DFT results

compound; symmetry; theory; energy above hull [meV/atom]; cohesive energy [eV/atom]; states at Fermi level [per eV per atom]; unenhanced Sommerfeld coefficient [mJ/(mol K²)]; density [g/cm³]
Fe2VAl; P4/mmm; r2SCAN; 64; 4.60; 0.28; 2.60; 6.90